First-principles data

| formula | symmetry | system | functional | remark | result |
|---|---|---|---|---|---|
| hexagonal Al6 Ca2 Sr1 | P6/mmm | - | r2SCAN | - | reflectivity (450 nm) 48 %; reflectivity (550 nm) 57 %; reflectivity (633 nm) 63 %; reflectivity (650 nm) 64 % |
| Zn5Ga6Al | C2/m | - | r2SCAN | - | principal component of the electric field gradient at the aluminum site -2.05 ×10²¹ V/m²; EFG asymmetry parameter η at the Al site 0.05; Al quadrupolar coupling magnitude 7.26 MHz; highest NQR transition frequency for Al 2.18 MHz |
| orthorhombic Hg1 In1 Sr3 | Cmcm | - | r2SCAN | - | electronic DOS at the Fermi energy 0.66 per eV per atom |
| Y2ZnTiO6 | R3 | - | r2SCAN | - | E_hull 67 meV per atom; cohesive energy E_c 6.40 eV/atom; ρ 5.38 g cm⁻³ |
| monoclinic Bi1 Sb3 Te6 | C2/m | C2/m configuration, 47% heteroatomic pairs | r2SCAN | - | DOS near E_F (about ±0.4 eV) 0.563 states/eV per atom |
| wurtzite ZnO | P63mc | Si on O's site | r2SCAN, against HSE06's band edges | - | defect PL peak position 0.87 eV; classical capture barrier height in the configuration coordinate diagram 0.25 eV |
| trigonal Ba1 Nb1 O6 Ta1 | P3 | - | r2SCANh | - | calculated minimum direct band gap 5.33 eV; calculated E_gap with SO coupling 5.28 eV; ρ 6.00 g cm⁻³; energy relative to the most stable decomposition products 15 meV per atom |
| Pt2Co4Pd | R3m | - | EAM (force field) | without LO-TO splitting | maximum zone-center phonon frequency (no LO-TO splitting) 293 cm⁻¹ |
| cubic Al5 O12 Sc3 | Ia-3d | 300 K | r2SCAN | - | cutoff frequency for 50% of the phonon heat transport in 100 nm grains 87 cm⁻¹; cutoff frequency for 90% of the phonon heat transport in 100 nm grains 348 cm⁻¹ |
| orthorhombic As2 Sr3 | Pnma | - | r2SCAN + spin-orbit coupling | The undoped crystal's own electrons and holes change the coefficient by 10 μV/K or more up to 10¹⁸ per cm³ at 900 K, and the second set's often at heavier doping and lower temperature too. Those values hang on the gap, and on giving electrons and holes the same relaxation time. r2SCAN usually makes a gap too narrow | Seebeck coefficient α at 600 K without doping -369 uV/K; Seebeck coefficient α at 900 K without doping -214 uV/K |
| tetragonal Co1 P1 Pt1 | P4/nmm | - | r2SCAN | - | average imaginary part of the interband relative permittivity (800–2500 nm) 30 |
| Mg(10-10) on a Dy2O3(110) substrate | - | - | r2SCAN+rVV10 | - | shortest interatomic distance across the interface 1.99 Å; interface dipole 2.34 eV |
| rhombohedral Au1 Co2 Sn4 | R-3m | - | PET-OMat-S (machine-learned potential) | - | atomic volume 19.9 A^3/atom |
| orthorhombic Al2 As2 Ga2 O9 | Pbam | holes in the valence band | HSE06 + spin-orbit coupling | - | S at carrier concentration 1e+18 cm⁻³ and T = 900 K 834 uV/K; S at carrier concentration 1e+19 cm⁻³ and T = 900 K 636 uV/K; S at carrier concentration 1e+20 cm⁻³ and T = 900 K 437 uV/K; S at carrier concentration 1e+21 cm⁻³ and T = 900 K 236 uV/K |
| rhombohedral Ba1 Ca1 F2 | R-3m | - | PBEsol | - | E_f -2.90 eV/atom |
| orthorhombic Al2 Ce1 Mn1 | Cmcm | - | r2SCAN | - | average imaginary part of the interband relative permittivity (800–2500 nm) 33 |